Q: What does r2SCAN+rVV10 give for Ba2Zn2SiPb (P-6m2)?
A: The volume of the conventional unit cell is 177.0 Å³, the number of formula units Z is 1 and the volume per atom is 29.50 Å³.

Task: estimate the r²SCAN result for ScFeGe (P-62m).
Answer: volume of the conventional unit cell (Z = 3) 147.2 Å³

Task: estimate the HSE06+D3(BJ) result for Hf4ZrS9Te (P3m1).
Answer: volume of the conventional unit cell 328.5 Å³, number of formula units Z 1 and volume per atom 21.90 Å³

Q: What does HSE06 give for TiZnGa (P6_3/mmc)?
A: The volume of the conventional unit cell is 91.14 Å³ and the number of atoms in the cell is 6.

Q: What does PBE give for Cs2Zn3GeAs4 (C222)?
A: The volume of the conventional unit cell is 545.2 Å³, the number of formula units Z is 2 and the volume per atom is 27.26 Å³.

Task: estimate the SevenNet-0 (machine-learned potential) result for Ca2ZrRuO6 (C2/m).
Answer: volume of the conventional unit cell (Z = 2) 253.9 Å³

Q: What does r²SCAN give for BaAg8In4 (I4/mmm)?
A: The volume of the conventional unit cell is 558.7 Å³ and the number of atoms in the cell is 26.

Task: estimate the r2SCAN+U result for HfMoO4 (C2/m).
Answer: volume of the conventional unit cell (Z = 2) 145.6 Å³